Task: estimate the r2SCAN+rVV10 result for Cs3Ge3BrCl8 (space group Cm, No. 8).
Answer: conventional cell volume 937.8 Å³ and number of formula units Z 2

Task: estimate the PET-OMat-S (machine-learned potential) result for TiBiRu2O6 (space group R3).
Answer: cell volume V (hexagonal axes) 360.8 Å³ and number of atoms in the cell 30

Task: estimate the r2SCAN result for InGaAl2N4 (space group R-3m).
Answer: unit-cell volume (hexagonal axes) 231.0 Å³, number of formula units Z 3 and volume per atom 9.625 Å³

Q: What does r2SCAN give for Tl3SbO7 (space group Cmcm, No. 63)?
A: The unit-cell volume is 583.9 Å³ and the number of atoms in the cell is 44.

Task: estimate the rVV10 result for CaMgZn2In (space group I-4m2).
Answer: volume of the conventional unit cell 228.6 Å³ and number of formula units Z 2

Q: What does r2SCAN give for Ti5Ru6Al (space group Immm, No. 71)?
A: The unit cell volume (Z = 2) is 341.3 Å³.

Task: estimate the r2SCAN result for KPbF3 (space group R3c).
Answer: unit cell volume (hexagonal axes, 30 atoms) 576.6 Å³ and volume per atom 19.22 Å³

Task: estimate the PBE result for TaMoN2 (space group Pmm2).
Answer: conventional cell volume 42.34 Å³ and number of atoms in the cell 4

Task: estimate the PET-OMat-S (machine-learned potential) result for Ta2Cd (space group I4/mmm, No. 139).
Answer: volume of the unit cell (6 atoms) 114.5 Å³ and volume per atom 19.08 Å³

Q: What does GFN1-xTB (tight binding) give for fcc copper?
A: The unit-cell volume (4 atoms) is 55.87 Å³ and the volume per atom is 13.97 Å³.

Q: What does PBEsol give for Na2TaNbO6 (space group R-3, No. 148)?
A: The cell volume (hexagonal axes, 30 atoms) is 355.8 Å³.

Q: What does HSE06 give for Pt3NiAl4 (space group P4/mmm)?
A: The conventional cell volume (Z = 1) is 110.1 Å³ and the volume per atom is 13.76 Å³.

Task: estimate the LDA result for AlGaN2 (space group R-3m, No. 166).
Answer: volume of the conventional unit cell (hexagonal axes) 104.1 Å³, number of formula units Z 3 and volume per atom 8.674 Å³

Task: estimate the r2SCAN result for Mg3AuGa3Ge2 (space group P-62m, No. 189).
Answer: unit-cell volume 163.7 Å³ and number of formula units Z 1

Q: What does PBEsol give for YFeSi (space group Pnma, No. 62)?
A: The unit cell volume (Z = 4) is 192.6 Å³.

Q: What does r2SCAN give for Mn7ScS8 (space group Fm-3m, No. 225)?
A: The unit cell volume (64 atoms) is 1112 Å³.

Task: estimate the r2SCAN result for Co2Cr3MoS8 (space group R-3m, No. 166).
Answer: unit cell volume (hexagonal axes, 42 atoms) 745.1 Å³

Q: What does SevenNet-0+D3(BJ) (machine-learned potential) give for NaLiMn2O4 (space group P2, No. 3)?
A: The volume of the conventional unit cell is 82.60 Å³, the number of atoms in the cell is 8 and the volume per atom is 10.32 Å³.

Task: estimate the r2SCAN+SOC result for La2Ru2SiGe (space group Imma).
Answer: unit-cell volume 525.9 Å³ and number of formula units Z 4

Q: What does r2SCAN give for InAl3N4 (space group I-42m)?
A: The volume of the conventional unit cell (16 atoms) is 184.5 Å³.

Task: estimate the r2SCAN+SOC result for Zr3TaC4 (space group Cmmm, No. 65).
Answer: conventional cell volume 199.8 Å³ and number of formula units Z 2

Task: estimate the HSEsol result for RhFe3 (space group Pmmn, No. 59) (remark: doubtful: it relaxed to a cell whose proportions differ from the given one's by over 8%).
Answer: unit cell volume 102.8 Å³, number of formula units Z 2 and volume per atom 12.85 Å³

Q: What does r2SCAN give for Zr3ON (space group R3c, No. 161)?
A: The cell volume V (hexagonal axes) is 432.8 Å³, the number of formula units Z is 6 and the volume per atom is 14.43 Å³.

Task: estimate the r2SCAN result for YZnSb (space group P63/mmc).
Answer: cell volume (Z = 2) 137.7 Å³